Computed values

With PET-OMat-S (machine-learned potential), we obtain for As1 Ni1 Zn1 in F-43m, No. 216 a speed of sound (longitudinal, polycrystalline) of 4.616 km/s, a speed of sound (shear waves, polycrystal) of 2.127 km/s and an elastic Debye temperature θD of 287.5 K.
With SevenNet-0 (machine-learned potential), we obtain for N1 V4 in Pm-3m, No. 221 a speed of sound (longitudinal, polycrystalline) of 8.074 km/s, a speed of sound (shear waves, polycrystal) of 3.121 km/s and an elastic Debye temperature θD of 464.1 K.
Calculations on Ga2 Ta3 Zr1 in Fmm2, No. 42 with PBEsol yield a speed of sound (longitudinal, polycrystalline) of 5.147 km/s, a speed of sound (shear waves, polycrystal) of 3.013 km/s and an elastic Debye temperature θD of 385.7 K.
With PET-OMAD-S (machine-learned potential), we obtain for Hf3Ga in Pm-3n a speed of sound (longitudinal, polycrystalline) of 3.608 km/s, a speed of sound (shear waves, polycrystal) of 1.881 km/s and an elastic Debye temperature θD of 232.3 K.